formula & symmetry & case & functional & remark & formation energy with Fermi level at valence band top (charge 0) [eV] & formation energy with Fermi level at valence band top (charge -1) [eV] & formation energy with Fermi level at valence band top (charge -2) [eV] \\
\hline
Mg$_{2}$Ti$_{3}$O$_{8}$ & P6$_{3}$mc, #186 & Mg$_\text{Ti}$ defect, at the defect's most favorable μ limit & r2SCAN with HSE06 band edges & further charges may be stable & 3.26 & 4.18 & 5.85 \\